DFT results

We ran DFT (LDA) on AsGa3InSb3 (Amm2, No. 38) and found that its formation energy per atom is -0.2 eV/atom. When Ge2Pt5 (C2/c, No. 15) is calculated with DFT (r2SCAN), the formation energy per atom is -0.4 eV/atom. We ran DFT (r2SCAN) on F6Fr2NaTl (Fm-3m, No. 225) and found that its formation energy per atom is -2.6 eV/atom. When a random solid solution of NbxZr1−xB2 (x = 0.5) (P6/mmm, No. 191) is calculated with DFT (r2SCAN), the formation energy per atom is -0.9 eV/atom. When HfPtS6Sn (P312, No. 149) is calculated with r2SCAN+rVV10, the formation energy per atom is -0.9 eV/atom. When Ba2SSeSr2Te2 (Pmm2, No. 25) (1 + 1 superlattice) is calculated with DFT (PBEsol), the formation energy per atom is -1.9 eV/atom. We ran DFT (r2SCAN) on Pb6S2Se3 (C2/m, No. 12) and found that its formation energy per atom is -0.5 eV/atom. We ran r2SCAN+rVV10 on a random solid solution of (BixIr1−x)2Te3 (x = 0.625) (R-3m, No. 166) and found that its formation energy per atom is -0.2 eV/atom. We ran SOGGA11 on AgAl4Pt2Rh (P4mm, No. 99) and found that its formation energy per atom is -0.8 eV/atom. When Ca6Mg2N (Fm-3m, No. 225) is calculated with DFT (r2SCAN), the formation energy per atom is -0.4 eV/atom. We ran DFT (r2SCAN) on Al4Ti4Zn (I4/mmm, No. 139) and found that its formation energy per atom is -0.4 eV/atom. We ran r2SCAN+U on Na3Fe2SnO6 (C2) and found that its formation energy per atom is -1.8 eV/atom. We ran r2SCAN+rVV10 on a random solid solution of AlSb1−xNx (x = 0.036) (F-43m, No. 216) and found that its formation energy per atom is -0.2 eV/atom. When AgSSeY (Cm, No. 8) is calculated with hybrid DFT (HSE06), the formation energy per atom is -1.5 eV/atom. We ran hybrid DFT (HSE06) on Bi3La5O8Se4 (Amm2, No. 38) and found that its formation energy per atom is -2.4 eV/atom. When InLuSe2 (R3m, No. 160) is calculated with PET-OMAD-S (machine-learned potential), the formation energy per atom is -1.1 eV/atom. When Au3Sr2Zn5 (Ibam, No. 72) is calculated with DFT (r2SCAN), the formation energy per atom is -0.5 eV/atom. We ran hybrid DFT (HSE06) on ScZr3 (P4/mmm) and found that its formation energy per atom is 0.1 eV/atom. We ran WC on AgCu5 (P-3m1, No. 164) (remark: doubtful: it includes the strain energy of another functional's geometry) and found that its formation energy per atom is 0.1 eV/atom. We ran r2SCAN+rVV10 on CsKS3 (Cmc2_1, No. 36) and found that its formation energy per atom is -1.0 eV/atom. When Sc11Rh4Ga9 (Cmmm) is calculated with DFT (r2SCAN), the formation energy per atom is -0.8 eV/atom. When YZn2Zr (P4/mmm, No. 123) is calculated with DFT (PBEsol), the formation energy per atom is -0.3 eV/atom. We ran DFT (r2SCAN) on AgF6Rh (P-1, No. 2) and found that its formation energy per atom is -1.6 eV/atom. We ran r2SCAN+rVV10 on NaPtSSe (C2/m, No. 12) and found that its formation energy per atom is -0.7 eV/atom. We ran DFT (r2SCAN) on Bi2Li6O7 (P2_1/c, No. 14) and found that its formation energy per atom is -1.7 eV/atom. We ran hybrid DFT (HSE06) on AuCsSe2Zn (Cmme, No. 67) and found that its formation energy per atom is -0.9 eV/atom. We ran RPA@PBEsol on Ir2Ni (P-3m1, No. 164) (remark: doubtful: it includes the strain energy of another functional's geometry) and found that its formation energy per atom is 0.0 eV/atom. We ran DFT (r2SCAN) on Ag4InZn3 (Immm, No. 71) and found that its formation energy per atom is 0.0 eV/atom. We ran r2SCAN+rVV10 on Bi3LaTi (Pbcm, No. 57) and found that its formation energy per atom is -0.7 eV/atom. We ran r2SCAN+rVV10 on Pd6Se (Pnma, No. 62) and found that its formation energy per atom is 0.0 eV/atom. We ran DFT (PBEsol) on Ru6Si5Zr (Cmmm, No. 65) and found that its formation energy per atom is -0.7 eV/atom. We ran r2SCAN+U on CuLa2O6Rh (P2_1/m, No. 11) and found that its formation energy per atom is -2.4 eV/atom.